r²SCAN predicts that Ca3Rh3Zn (Cmcm, No. 63) has a unscreened plasma energy of free electrons of 2.69 eV, a least unscreened plasma energy over polarisations of 1.85 eV, a lowest plasmon of 9.86 eV, a plasmonic quality −ε1/ε2 at 633 nm of 0.09, a sunlight absorbed by an opaque piece of 45 % and a daylight through a 10 nm film of 27 %.